Calculated properties

At the DFT (r2SCAN) level, hexagonal Pd6BaSi4 (#187) shows a λ at the reflectance dip of 510 nm and a dip reflectance of 42 %. According to r2SCAN with the gap of HSE06, with independent particles, HfTiO4 (C2/c) has a k (film, λ = 365 nm) of 0.00 and an index of refraction of the film at 365 nm of 2.39. At the r2SCAN+rVV10 level, amorphous In62Al38 oxide (remark: a learned potential made the glass) shows a harmonic c_V at 500 K of 0.521 J/g·K and a harmonic c_V at 600 K of 0.541 J/g·K. At the DFT (r2SCAN) level, HfCo2SiB (I4mm) (remark: metallic, and in good metals electrons carry most of the heat) shows a B/G of 1.59, a longitudinal sound velocity of 6.60 km s⁻¹, a transverse speed of sound of 3.86 km s⁻¹, a mean sound velocity v_m of 4.28 km s⁻¹, a Debye temperature (Θ_D) of 565 K and a lower limit of lattice thermal conductivity of 1.6 W/m·K. At the HSE06+SOC level, CoSbP (P21/c) shows a thermoelectric power of the undoped crystal along its least conducting principal axis at 300 K of -144 uV/K, a thermoelectric power of the undoped crystal along its least conducting principal axis at 600 K of -176 uV/K and a thermoelectric power of the undoped crystal along its least conducting principal axis at 900 K of 228 uV/K. According to DFT (r2SCAN), AcAmN2 (R-3m) has an Ac magnetic moment of 0.05 Bohr magnetons, an Am magnetic moment of 5.58 Bohr magnetons and a N magnetic moment of -0.26 Bohr magnetons. According to r2SCAN+U, monoclinic BaMnAs2O8 (#12) has a phonon free energy at 50 K of 74 meV atom⁻¹, a phonon free energy at 100 K of 72 meV atom⁻¹, a phonon free energy at 200 K of 63 meV atom⁻¹, a phonon free energy at 298 K of 46 meV atom⁻¹, a phonon free energy at 600 K of -40 meV atom⁻¹ and a phonon free energy at 1000 K of -207 meV atom⁻¹. According to r2SCAN+rVV10, orthorhombic LuSBr (#59) has a square root of the per-axis mean-square displacement (MSD) of Lu at 0 K of 0.035 Å, a square root of the per-axis mean-square displacement (MSD) of S at 0 K of 0.050 Å and a square root of the per-axis mean-square displacement (MSD) of Br at 0 K of 0.051 Å.